Calculations on Ca2Ge4Sr in Immm with r²SCAN yield a unit cell volume (Z = 2) of 349.0 Å³. With PBE+D3(BJ), we obtain for Nb3VSe8 in P3m1 a unit cell volume (Z = 1) of 243.2 Å³. Calculations on AgGa2Sc in P4/mmm with MACE-MPA-0 (machine-learned potential) yield a conventional cell volume of 72.13 Å³ and a number of formula units Z of 1. With r2SCAN+rVV10, we obtain for Eu2GeIn in Pbcm a unit cell volume of 425.6 Å³, a number of formula units Z of 4 and a volume per atom of 26.60 Å³. With r²SCAN, we obtain for BaZrSnO5 in Pnma a cell volume (32 atoms) of 441.0 Å³. Calculations on ordered Rb0.4K0.6Cl in C2/m with GGA-PBEsol yield a conventional cell volume of 545.0 Å³, a number of atoms in the cell of 20 and a volume per atom of 27.25 Å³. Calculations on GaNaSi in P4/nmm with MACE-MPA-0 (machine-learned potential) yield a unit cell volume (6 atoms) of 125.5 Å³. Calculations on K2O4Ru in Pnma with r²SCAN yield a unit cell volume (28 atoms) of 501.8 Å³. With PET-OMat-S (machine-learned potential), we obtain for BrClLi2 in Pmc21 a cell volume of 185.2 Å³, a number of formula units Z of 2 and a volume per atom of 23.15 Å³. Calculations on Sr3Cu2Si4 in C2/m with r²SCAN yield a cell volume V (Z = 2) of 407.2 Å³. Calculations on cubic SrF2 in Fm-3m with rVV10 yield a unit cell volume (Z = 4) of 197.6 Å³. Calculations on Ba2Mn3As2O2 in I4/mmm with GGA-PBEsol (remark: not the ground state) yield a unit-cell volume of 311.7 Å³ and a number of formula units Z of 2. Calculations on PdZn7 in Fm-3m with GGA-PBEsol yield a unit cell volume (Z = 4) of 440.6 Å³ and a volume per atom of 13.77 Å³. Calculations on Ni11PtTi4 in C2/m with r²SCAN yield a volume of the unit cell (32 atoms) of 376.0 Å³ and a volume per atom of 11.75 Å³. Calculations on NiV2 in Fmmm with MEAM (force field) (remark: doubtful: it relaxed to a cell whose proportions differ from the given one's by over 8%) yield a unit-cell volume (12 atoms) of 153.5 Å³ and a volume per atom of 12.79 Å³. Calculations on CaGePd2Si in I4mm with MACE-MPA-0 (machine-learned potential) yield a conventional cell volume of 183.4 Å³ and a number of atoms in the cell of 10. Calculations on CrFLaO4 in Pnma with BEEF-vdW yield a cell volume of 479.1 Å³ and a number of formula units Z of 4. Calculations on AlB2O8V2 in P21/c with HSE yield a unit-cell volume of 232.2 Å³, a number of formula units Z of 2 and a volume per atom of 8.930 Å³. With LDA, we obtain for AlPtSr2 in R3m a unit cell volume (hexagonal axes) of 378.5 Å³ and a number of atoms in the cell of 12. With GGA-PBEsol, we obtain for ordered Cd0.5Zn0.5O in P3m1 a cell volume (4 atoms) of 55.76 Å³. Calculations on MgO3Sn in R3m with rev-vdW-DF2 yield a unit cell volume (hexagonal axes) of 209.4 Å³ and a number of formula units Z of 3. Calculations on Cu2LaO4 in I41/a with GGA-PBEsol yield a volume of the conventional unit cell (Z = 4) of 331.0 Å³ and a volume per atom of 11.82 Å³. With HSE, we obtain for PdTe in F-43m a unit cell volume of 212.3 Å³ and a number of formula units Z of 4. Calculations on HfW in P21/m with LAK yield a unit cell volume (4 atoms) of 76.95 Å³ and a volume per atom of 19.24 Å³.